Simulation summary

Mo₂Rh₉Zn (P4/mmm) was studied in r²SCAN, where its small-sphere absorption in water over the 400–700 nm range equals 6.2 μm²/μm³ and its small-sphere absorption in water over the 700–1350 nm range equals 2.1 μm²/μm³.
Within r²SCAN+rVV10, a chalcopyrite BeGeP₂(110) slab is found to have a surface ionization potential (IP) of 5.64 eV.
BaZn₂AlSi (Imm2) was studied in r²SCAN, where its barium electric field gradient (V_zz) equals 4.58 ×10²¹ V/m², its η_Q(Ba) equals 0.07, its Ba quadrupolar coupling magnitude equals 26.1 MHz, its highest ν_NQR(Ba) equals 13.1 MHz, its aluminum electric field gradient (V_zz) equals -2.16 ×10²¹ V/m² and its η_Q(Al) equals 0.01.
Within r²SCAN, CuAl2 on InAs(001) is found to have an interfacial energy σ of 0.70 J/m^2.
La₅Sb₄Te₃ (I4/mmm) was studied in r²SCAN+rVV10, where its E_f equals -1.43 eV atom⁻¹.
Mg₆IrPt₅ (Cmmm) was studied in r²SCAN, where its unscreened plasma frequency equals 6.23 eV, its rms Fermi velocity ⟨v_F²⟩^(1/2) equals 9.58 ×10⁵ m/s, its product of resistivity and mean free path equals 12.8 ×10⁻¹⁶ Ω m², its min. plasma freq. equals 6.13 eV, its largest principal plasma frequency equals 6.31 eV and its ρλ product along the best axis equals 11.5 ×10⁻¹⁶ Ω m².
Cs₃CrF₆ (C2/m) was studied in r²SCAN+U, where its spacing between the uppermost valence band and the next one of like spin equals 0.00 eV and its absolute VBM↑–VBM↓ separation equals 2.23 eV.
Within TASK, VInBiF6 (P3) is found to have a highest spin moment of any atom of 2.782 Bohr magnetons.
RuAuNi₄Si₆ (Pmm2) was studied in HSE06, where its cell volume per atom equals 12.4 Å³ per atom.
Y₅ScSb₆ (C2/m) (-1.5% biaxial strain in the (001) plane) was studied in PBEsol, where its electronic density of states near the Fermi level (within about 0.4 eV) equals 0.179 states/eV per atom, its strain energy E_s equals 3.579 meV per atom and its average in-plane stress (σ_xx + σ_yy)/2 (tensile > 0) equals -1.412 GPa.
P-3m1 CaMg2Sb2(10-11) on Pnma TaVO5(100) was studied in r²SCAN+rVV10, where its W_sep equals 0.61 J/m^2 and its smallest cross-interface atomic separation equals 1.97 Å.
Within r²SCAN+rVV10, a Bi (0001) coating on rock salt-structured ZrC (110) is found to have an interface distance d_int of 1.83 Å.